HSE run on Tl2CdZnF6 [Fm-3m], on the lattice of Cs2CdZnF6 finished: lowest optical phonon at the zone centre (negative if imaginary) = 26.61 cm⁻¹
r²SCAN run on Zn2In3 [P63/mmc] finished: permittivity at 633 nm (ε1) = -34, permittivity at 633 nm (ε2) = 22
r²SCAN+rVV10 run on AgSbTeSe [P4/mmm] finished: energy of formation = -0.11 eV per atom
r²SCAN run on (10-10) hexagonal BaTiO3 surface [P63/mmc], 2 O termination above Ba2Ti2O2 finished: surface energy = 1.26 J/m²
r²SCAN+D3(BJ)-ATM run on BaIr2Sn2 [P4/nmm] finished: energy of formation = -0.50 eV per atom
r²SCAN+rVV10 run on Sr5GeBi2 [Pnma] finished: energy above hull = 0.0 meV/atom, cohesive energy = 3.34 eV/atom, density = 5.27 g/cm³, formation energy with spin-orbit coupling = -0.969 eV/atom
r²SCAN+rVV10 run on Sr3Ce2UAs6 [C2/m] finished: electrons per atom (filled shells, As 4s) = 1.6, band centre from the Fermi level (filled shells, As 4s) = -9.71 eV, electrons per atom (filled shells, As 4p) = 4.1, band centre from the Fermi level (filled shells, As 4p) = -1.67 eV
r²SCAN+rVV10 run on W2TeSe3 [P3m1] finished: field gradient Vzz (Te) = -16.0 ×10²¹ V/m², field gradient's asymmetry (Te) = 0.00
PET-OMat-S (machine-learned potential) run on Sc5Ag4Si [P4/mmm] finished: lowest optical phonon at the zone centre (negative if imaginary) = 38.76 cm⁻¹
r²SCAN with HSE06 band edges run on Mg2ZnS3 [Cc], Fe on the Mg site, 4a (0, 0.08, 0) finished: zero phonon line (electron capture at charge +1) = 2.52 eV, relaxation energy (electron capture at charge +1) = 0.38 eV, mean phonon energy (electron capture at charge +1) = 38 meV, lower bound on the Huang Rhys factor (electron capture at charge +1) = 10.0, classical barrier to nonradiative capture (electron capture at charge +1) = 3.03 eV, emission peak if radiative (electron capture at charge +1) = 2.14 eV
r²SCAN+U+rVV10 run on Na6TiBr8 [R-3m] finished: energy above hull = 6 meV/atom, density = 3.40 g/cm³
r²SCAN run on HfFeP [Pnma] finished: net moment = 0.00 μB per atom
r²SCAN run on ZnBeS2 [I-42d] finished: mean phonon frequency (Zn) = 156 cm-1, mean phonon frequency (Be) = 486 cm-1, mean phonon frequency (S) = 288 cm-1
r²SCAN run on SrRuTaO6 [P312] finished: bulk over shear modulus = 2.30, longitudinal sound speed = 5.21 km/s, transverse sound speed = 2.73 km/s, mean sound speed = 3.06 km/s, Debye temperature = 376 K, minimum lattice thermal conductivity = 1.0 W/(m K)
r²SCAN+rVV10 shifted to the HSE06 gap run on Cs4AgI3 [Cmmm] finished: refractive index at long wavelengths = 1.83, electronic permittivity = 3.37, refractive index at 589 nm = 1.99, birefringence at long wavelengths = 0.013, birefringence at 589 nm = 0.066, onset of direct absorption at 1 per μm = 2.68 eV
r²SCAN+rVV10 run on I4/m Hf5Te4(100) on Fm-3m Cu(111), fit 4 finished: work of separation = 1.18 J/m², shortest distance across = 2.48 Å, contact potential = -1.48 eV
r²SCAN+rVV10 run on YPSe4 [P21/c] finished: field gradient Vzz (Y) = -2.91 ×10²¹ V/m², field gradient's asymmetry (Y) = 0.36, field gradient Vzz (P) = -1.41 ×10²¹ V/m², field gradient's asymmetry (P) = 0.82
r²SCAN+rVV10 run on 2D heterostructure GaS/antimonene finished: binding energy = 11.08 meV/Å², spacing = 3.684 Å, interface dipole = -0.072 eV
r²SCAN run on LaY2Ge4 [Immm] (remark: metallic, and in good metals electrons carry most of the heat) finished: electronic thermal conductivity by Wiedemann Franz at 300 K (PBEsol) = 18 W/(m K), bulk over shear modulus = 2.16, longitudinal sound speed = 4.44 km/s, transverse sound speed = 2.38 km/s, mean sound speed = 2.65 km/s, Debye temperature = 277 K, minimum lattice thermal conductivity = 0.63 W/(m K)
DFT-LDA run on Ca4SeTe3 [R3m] finished: hole mass (harmonic mean over directions) = 1.950 m_e
r²SCAN+D3(BJ) run on C14H8S2 [P21/c] (remark: doubtful) finished: hole mass (harmonic mean over directions) = 2.767 m_e
r²SCAN+rVV10 run on (001) Mg4CoNi2C5 surface [P-1] finished: surface energy = 0.94 J/m²
r²SCAN run on LaCuAl4 [Cmcm] finished: interband ε2 (0.5 eV) = 70, interband ε2 (0.75 eV) = 56, interband ε2 (1 eV) = 44, interband ε2 (1.25 eV) = 41, interband ε2 (1.5 eV) = 32, interband ε2 (2 eV) = 31
r²SCAN+rVV10 run on Pd2Se3 [Pmmn] finished: energy of formation = -0.31 eV per atom